compound, symmetry, theory, result
6H SiC(0001)B on top of ZnGeN₂(100) (Pna2₁), -, r²SCAN+rVV10, work of interfacial separation 2.94 J m⁻²; closest atomic contact across the interface 1.67 angstrom; interface dipole barrier 0.0294 eV
Ba3Au4As4, C2/m, r²SCAN+rVV10, CIELAB lightness 74; a* -3; b* 6; C* 7